Computed values

Q: What does r2SCAN+rVV10 give for C10H8O8Zn (C2/c)?
A: The volume is 9.4 Å3/atom.

Q: What does r2SCAN+rVV10 give for trigonal W3MoSe4S4 (P3m1, trigonal)?
A: The closest W–S contact distance is 2.42 Å, the closest Mo–Se contact distance is 2.51 Å and the closest W–Se contact distance is 2.52 Å.

Q: What does DFT (LDA) give for monoclinic Fe2CoPt3 (P2/m, monoclinic)?
A: The formation energy per atom is -0.12 eV per atom.

Task: estimate the DFT-r2SCAN result for monoclinic Cu2Ga2Se3S (C2, monoclinic).
Answer: average Cu Bader charge 0.45 e, average Ga Bader charge 1.12 e, average Se Bader charge -0.74 e and average S Bader charge -0.90 e